{"formula": "PaICl6", "sg": "P-1", "xc": "r²SCAN+rVV10", "n(Pa 6d) per atom summed over filled states": 2.5, "n(Pa 5f) per atom summed over filled states": 1.6, "mean energy of the filled protactinium 5f states measured from the valence band edge [eV]": -1.85, "n(I 5p) per atom summed over filled states": 4.7, "mean energy of the filled iodine 5p states measured from the valence band edge [eV]": -1.06, "n(Cl 3p) per atom summed over filled states": 5.2}
{"formula": "CsBiO2", "sg": "C2/c", "xc": "DD-RSH-CAM with spin-orbit coupling", "calculated electronic band gap [eV]": 4.59}